Task: estimate the r2SCAN+U and HSE06 result for VHfSc2O6 in R3, No. 146.
Answer: static permittivity 15.2

Q: What does r2SCAN and r2SCAN+rVV10 give for Ba2PCl in R-3m, No. 166?
A: The static permittivity is 13.9.

Task: estimate the r2SCAN and r2SCAN+rVV10 result for GaInMgSe4 in I-4, No. 82.
Answer: static permittivity 8.8

Task: estimate the r²SCAN result for rutile MgF2 in P42/mnm, No. 136 ((110) in-plane biaxial strain of +2%).
Answer: static permittivity 5.4
In the lab, unstrained MgF2 (P42/mnm) shows a static permittivity of 5 (bulk value).

Task: estimate the r²SCAN result for ordered Cd0.5Zn0.5SiAs2 in I-4, No. 82.
Answer: static permittivity 13.3

Q: What does r²SCAN give for Ba4Ta2O9 in P63/m (+1.2% uniaxial strain along [1-100])?
A: The static permittivity is 17.4.

Task: estimate the r²SCAN result for MgP in P42/mnm, No. 136.
Answer: static permittivity 9.5

Q: What does r²SCAN give for calcium sulfite hemihydrate (Ca2(SO3)2·H2O)?
A: The static permittivity is 7.0.

Task: estimate the GGA-PBEsol result for Mg3ZnSi2O8 in Cm.
Answer: static permittivity 15.8

Q: What does r2SCAN+D4, with HSE06's ε∞ give for chalcocyanite (CuSO4)?
A: The static permittivity is 7.1.
Measurements on it find a static permittivity of 10.3 (293 K, anhydrous).

Task: estimate the r2SCAN and HSE06 result for CuCaF5 in C2/c, No. 15.
Answer: static permittivity 6.4

Q: What does r²SCAN give for monoclinic Cu2GeS3?
A: The static permittivity is 13.9.

Q: What does r²SCAN give for CsCl3 in R-3m, No. 166?
A: The static permittivity is 8.4.

Q: What does r2SCAN and r2SCAN+rVV10 give for HgYCsSe3 in Cmcm, No. 63?
A: The static permittivity is 12.6.

Task: estimate the r2SCANh result for Ti6Sr2O11N2 in C2/m, No. 12.
Answer: static permittivity 58.2

Task: estimate the r²SCAN result for Ga2Al2CaO7 in P-1, No. 2.
Answer: static permittivity 8.9

Task: estimate the r²SCAN result for KCd(NO2)3 in R3.
Answer: static permittivity 7.5

Task: estimate the GGA-PBEsol result for ordered Na0.8K0.2I in Immm, No. 71.
Answer: static permittivity 7.8

Q: What does r²SCAN give for tetragonal MoSrO4?
A: The static permittivity is 9.2.
Experiment gives MoSrO4 (I41/a) a static permittivity of 9.49 (ceramic, microwave frequency).

Task: estimate the r²SCAN result for TiTl2F6 in P-3m1, No. 164.
Answer: static permittivity 24.0

Q: What does GGA-PBEsol give for Bi2O2S in Pnnm, No. 58 (at 8 GPa) (remark: doubtful)?
A: The static permittivity is 71.2.

Q: What does r2SCAN+D3(BJ) give for WY2N4 in Fddd, No. 70?
A: The static permittivity is 17.2.

Q: What does GGA-PBEsol give for Zn2AsBr in I-42d, No. 122 (same cell size and shape as Zn2PBr)?
A: The static permittivity is 11.8.

Q: What does GGA-PBEsol give for Mg2PH in R-3m, No. 166?
A: The static permittivity is 11.6.

Task: estimate the r²SCAN result for BeK2GeTe4 in I-4, No. 82 (+3% biaxial (001) strain at constant perpendicular cell length).
Answer: static permittivity 14.5

Task: estimate the r²SCAN result for NbLu2LiO6 in R3, No. 146 (same cell size and shape as LiSc2NbO6).
Answer: static permittivity 15.2

Task: estimate the HSE result for WTa2TiSr2O12 in P3, No. 143.
Answer: static permittivity 18.0

Task: estimate the r2SCAN and r2SCAN+rVV10 result for ZnK2Te2 in Ibam, No. 72.
Answer: static permittivity 7.9

Task: estimate the GGA-PBEsol result for YBiSbInO6 in R3, No. 146 (at 2 GPa).
Answer: static permittivity 25.1

Task: estimate the r²SCAN result for ordered CuIn0.5Al0.5SeS in P1, No. 1.
Answer: static permittivity 10.2

Q: What does r²SCAN give for RaAlO6I in P312?
A: The static permittivity is 8.8.

Task: estimate the r²SCAN result for RbKAuBi in Ama2 (remark: doubtful).
Answer: static permittivity 13.2